Simulation summary

* SrScInCl6 (P-31c): r2SCAN+rVV10 formation energy per atom -2.27 eV/atom
* K$_{2}$NaZn$_{2}$H$_{5}$C$_{4}$O$_{14}$ (P2$_{1}$/c, monoclinic): r2SCAN+rVV10 energy above the hull (EAH) 0.0 meV atom⁻¹, cohesive energy of the solid 4.76 eV/atom, mass per unit volume 2.92 g cm⁻³
* Al2 Ga1 Mg1 Zn1 (I4mm, tetragonal): PBEsol lowest ω$_{opt}$(Γ) (< 0 if imaginary) 100.6 1/cm, phonon-limited in-plane resistivity ρ$_{ab}$ at 300 K 6.550 μΩ·cm, ρ$_{ph}$(300 K) along c 20.56 μΩ·cm, electron-phonon coupling parameter 0.380, electron mean free path (EMFP) at 300 K 16.15 nm
* La2 Ni2 Y3 (C2/m, monoclinic): r2SCAN La 5d electron count per atom (filled states) 2.5, band center ε_5d − E$_{F}$ of occupied La states -1.36 eV, La 4f electron count per atom (filled states) 0.1, band center ε_4f − E$_{F}$ of occupied La states -1.16 eV, Y 4d electron count per atom (filled states) 2.0, band center ε_4d − E$_{F}$ of occupied Y states -1.46 eV
* O7 S1 Te2 (Pmn2$_{1}$, orthorhombic): r2SCAN+rVV10 elastic tensor component C$_{44}$ 27.6 GPa, elastic tensor component C$_{55}$ 21.6 GPa, elastic tensor component C$_{66}$ 29.3 GPa
* eta-Fe$_{2}$C, (1 0 1) facet, Fe termination above C: r2SCAN change in distance of the outermost Fe atoms from the slab midplane on relaxation -0.29 Å
* Mg6 S1 Se5 (C2/m, monoclinic), hole carriers: HSE06 + SOC maximum power factor divided by relaxation time at 300 K with a Seebeck coefficient magnitude of at least 100 μV/K 12 ×10¹⁰ W/(m K² s)
* monoclinic ZrO2 (P21/c), Ga on Zr's site next to Si on Zr's site: PBE0 (remark: the host may rearrange around Ga_Zr–Si_Zr(+2); the host may rearrange around Ga_Zr(+1); a level of Ga_Zr–Si_Zr may be missing) binding energy of the complex ($\mathrm{Ga_{Zr}}^{1+}$ + $\mathrm{Si_{Zr}}^{1+}$ -> ($\mathrm{Ga_{Zr}}$-$\mathrm{Si_{Zr}}$)$^{2+}$, energy released on pairing) 0.63 eV
* Tl3Co2PaO6 (C2/m): r2SCAN+U energy above the hull (EAH) 124 meV atom⁻¹, mass per unit volume 9.75 g cm⁻³, formation enthalpy with spin-orbit coupling -1.705 eV/atom
* Be1 Li2 Se4 Sn1 (I-4, tetragonal), at 1 GPa: SG4 atomic volume 22.0 Å^3/atom
* MgPd3As (C2/m): r2SCAN interband imaginary permittivity ε″ at 3 eV 11, interband imaginary permittivity ε″ at 5 eV 5.8
* Br3 Pb1 Tl1 (R-3c, rhombohedral): LAK (remark: doubtful: it includes the strain energy of another functional's geometry) formation energy per atom -1.24 eV/atom